First-principles data

compound; space group; case; method; DFT-r2SCAN OH adsorption energy [eV]; DFT-r2SCAN OOH adsorption energy [eV]; ΔEad(OH) − ΔEad(OOH) from DFT with r²SCAN [eV]
Ba3Pt2Sb3; P-62m; (11-21) facet, slab: large; r²SCAN; -1.20; 1.73; -2.929